DFT results

NASICON Na₄Zr₂Si₃O₁₂ by r²SCAN → E_hull 2 meV per atom, cohesive energy (E_coh) 6.02 eV/atom, mass per unit volume 3.39 g/cc
Ho₂(CO₃)(OH)₄ (No. 14) by r2SCAN+rVV10 (remark: 4f levels left out) → E_hull 0.0 meV per atom, mass per unit volume 5.47 g/cc